Calculated properties

formula; symmetry; theory; result
hcp lead; -; LDA; unit-cell volume (2 atoms) 57.59 Å³
indium aluminum antimonide (InAl₃Sb₄); Cm; r2SCAN; "unit-cell volume 494.3 Å³; number of atoms in the cell 16"
ZrZnIn; P63/mmc; r2SCAN; unit-cell volume (6 atoms) 116.6 Å³
SnMn₃STe₃; P3m1; r2SCAN; unit-cell volume (8 atoms) 257.0 Å³
Sr3GeN3; R-3; PBEsol; unit-cell volume (hexagonal axes, Z = 6) 783.6 Å³
GeSc₂Te₄; R3m; LDA; unit-cell volume (hexagonal axes, 21 atoms) 571.5 Å³
YNiAl intermetallic; P6̄2m; SevenNet-0 (machine-learned potential); unit-cell volume (9 atoms) 164.3 Å³
Zr8Ti15GeO47; P1; r2SCAN; "unit-cell volume 756.1 Å³; number of formula units Z 1"
Ba₆CuAg intermetallic; P3̄1c; r2SCAN; "unit-cell volume 864.0 Å³; number of formula units Z 2"
RhAuAg4; Pmmm; HSE06; "unit-cell volume (Z = 1) 102.4 Å³; volume per atom 17.06 Å³"
samarium silver fluoride (SmAgF₄); I4₁/amd; r2SCAN; "unit-cell volume 356.2 Å³; number of atoms in the cell 24; volume per atom 14.84 Å³"
CrPt4Ag3; I4/mmm; MACE-MPA-0 (machine-learned potential); "unit-cell volume 257.4 Å³; number of atoms in the cell 16"
yttrium manganese carbide (Y₂MnC₂); Pnma; r2SCAN; unit-cell volume (Z = 4) 312.2 Å³
In2Al2PSb3; P3m1; PBEsol; "unit-cell volume 235.4 Å³; number of formula units Z 1; volume per atom 29.43 Å³"
Na2Co5O10; P-1; r²SCAN+U; unit-cell volume (17 atoms) 189.9 Å³
Ba₂Ca₂Hg₂AsPBi₂; Cm; r2SCAN; "unit-cell volume 625.1 Å³; number of formula units Z 2"